compound  space group  method  plasma frequency [eV]  rms Fermi velocity [×10⁵ m/s]  resistivity times mean free path [×10⁻¹⁶ Ω m²]  lowest plasma frequency [eV]  highest plasma frequency [eV]  resistivity times mean free path along best axis [×10⁻¹⁶ Ω m²]
orthorhombic BaMg4Al  Pmma  r2SCAN  2.87  4.83  31.9  2.19  3.24  26.7